Calculated properties

BiRu2O6 [P-31m] was studied in r²SCAN, where its unit-cell volume equals 115.2 Å³, its number of formula units Z equals 1 and its volume per atom equals 12.80 Å³.
FeRh [P4/nmm, tetragonal] was studied in r²SCAN, where its unit-cell volume (4 atoms) equals 53.04 Å³ and its volume per atom equals 13.26 Å³.
antiperovskite Cr3PtN was studied in r²SCAN (remark: not the ground state; doubtful), where its unit-cell volume (Z = 1) equals 55.19 Å³.
Within PBE+U, Li2Mn5Si4O14 [P1] is found to have a unit-cell volume of 297.0 Å³ and a number of formula units Z of 1.
Within SevenNet-l3i5 (machine-learned potential), TaAg3 [Pm-3m, cubic] is found to have a unit-cell volume (4 atoms) of 71.47 Å³ and a volume per atom of 17.87 Å³.
Within MACE-MPA-0 (machine-learned potential), YZrPd2Sb2 [P-3m1, trigonal] is found to have a unit-cell volume (6 atoms) of 128.9 Å³.
MgGaAlSe3Te [P1] was studied in r²SCAN, where its unit-cell volume (Z = 1) equals 191.6 Å³.
Within r2SCAN+rVV10, RaUBr6 [Cc, monoclinic] is found to have a unit-cell volume of 1241 Å³ and a number of atoms in the cell of 32.